First-principles data

- tetragonal Sr-Sc-Au compound SrSc4Au5 (P4/mmm): r2SCAN meta-GGA E above hull 29 meV per atom, cohesive energy per atom 4.33 eV per atom, DOS(EF) 0.59 per eV per atom, γ_bare 13.9 mJ/(mol K²), crystal density 10.03 g/cm3, heat of formation with spin-orbit effects included -0.855 eV per atom
- tetragonal lanthanum scandium indium oxide La2ScInO (P4/mmm): r2SCAN meta-GGA E above hull 63 meV per atom, cohesive energy per atom 4.96 eV per atom, DOS(EF) 0.78 per eV per atom, γ_bare 9.15 mJ/(mol K²), crystal density 6.33 g/cm3